{"compound": "LiZrRhPb", "space_group": "F-43m", "method": "DFT-r2SCAN", "volume of the conventional unit cell (16 atoms) [Å³]": 277.6, "volume per atom [Å³]": 17.35}
{"compound": "Cr3C2", "space_group": "Pnma", "method": "DFT-r2SCAN", "unit cell volume [Å³]": 178.2, "number of atoms in the cell": 20}
{"compound": "BiPbAsI2", "space_group": "P-6m2", "method": "r²SCAN+rVV10", "cell volume (5 atoms) [Å³]": 224.0}
{"compound": "Er3RuC4", "space_group": "Immm", "method": "DFT-r2SCAN", "conventional cell volume [Å³]": 213.8, "number of atoms in the cell": 16}
{"compound": "In2AlAsSb2", "space_group": "Imm2", "method": "DFT (LDA)", "cell volume V (Z = 2) [Å³]": 355.9, "volume per atom [Å³]": 29.66}
{"compound": "Cu2AsCl6", "space_group": "C2/c", "method": "r²SCAN+U+rVV10", "unit cell volume [Å³]": 854.3, "number of atoms in the cell": 36, "volume per atom [Å³]": 23.73}
{"compound": "ordered W0.5Mo0.5Ge0.5Si1.5", "space_group": "Amm2", "method": "r²SCAN+SOC", "volume of the unit cell [Å³]": 165.5, "number of atoms in the cell": 12}
{"compound": "Fe9Ir7", "space_group": "Pm-3m", "method": "DFT-PBE", "unit-cell volume [Å³]": 211.8, "number of atoms in the cell": 16, "volume per atom [Å³]": 13.24}